Calculated properties

When KTlGeS3 in C2/m is calculated with r2SCAN+rVV10 shifted to the HSE06 gap, the refractive index at 589 nm (along b) is 2.40, the refractive index at 589 nm (at 23° from a) is 2.43 and the refractive index at 589 nm (at 56° from c) is 2.59.

When orthorhombic ZnCuCsS₂ in Cmme is calculated with r2SCAN+rVV10 shifted to the HSE06 gap, the refractive index at 589 nm (along a) is 2.30, the refractive index at 589 nm (along b) is 2.17 and the refractive index at 589 nm (along c) is 2.28.

We ran r2SCAN+rVV10 shifted to the HSE06 gap on tetragonal Rb₂SeBr₄ in I4/mmm and found that its refractive index at 589 nm (across c) is 2.26 and its refractive index at 589 nm (along c) is 1.64.

When triclinic ZrK₄O₄ in P1̄ is calculated with r2SCAN shifted to the HSE06 gap, the refractive index at 589 nm (at 22° from b) is 1.67, the refractive index at 589 nm (at 37° from c) is 1.68 and the refractive index at 589 nm (at 30° from a) is 1.69.

When monoclinic TlNaCsBr₃ in P2₁/m is calculated with r2SCAN shifted to the HSE06 gap+SOC, the refractive index at 589 nm (at 10° from a) is 1.91, the refractive index at 589 nm (nearly perpendicular to the ab plane) is 1.96 and the refractive index at 589 nm (along b) is 2.00.

We ran r2SCAN shifted to the HSE06 gap on trigonal IrTiCaO₆ in P3̄1c and found that its refractive index at 589 nm (across c) is 3.27 and its refractive index at 589 nm (along c) is 2.61.

When monoclinic BaOsP₂O₈ in C2/m is calculated with r2SCAN shifted to the HSE06 gap, the refractive index at 589 nm (at 6° from c) is 1.88, the refractive index at 589 nm (at 25° from a) is 1.93 and the refractive index at 589 nm (at 22° from b) is 1.97.

We ran r2SCAN+rVV10 shifted to the HSE06 gap on KAgSeCl6 in P312 and found that its refractive index at 589 nm (across c) is 2.17 and its refractive index at 589 nm (along c) is 2.06.

We ran r2SCAN+rVV10 shifted to the HSE06 gap on monoclinic PaGa₂NaCl₈ in P2/m and found that its refractive index at 589 nm (along b) is 2.13, its refractive index at 589 nm (at 7° from a) is 2.24 and its refractive index at 589 nm (nearly perpendicular to the ab plane) is 2.54.

We ran r2SCAN+rVV10 shifted to the HSE06 gap on triclinic C₆H₁₆N₂O₇P₂Zn in P1̄ and found that its refractive index at 589 nm (at 31° from b) is 1.62, its refractive index at 589 nm (at 48° from c) is 1.63 and its refractive index at 589 nm (at 35° from a) is 1.64.

We ran r2SCAN+U shifted to the HSE06 gap on hexagonal SnCo₃O₈ in P6₃mc and found that its refractive index at 589 nm (across c) is 3.08 and its refractive index at 589 nm (along c) is 2.72.

We ran r2SCAN+rVV10 shifted to the HSE06 gap on triclinic C₁₃H₁₃N₃O₂S in P1̄ and found that its refractive index at 589 nm (at 41° from a) is 1.58, its refractive index at 589 nm (at 58° from c) is 1.93 and its refractive index at 589 nm (at 23° from b) is 2.01.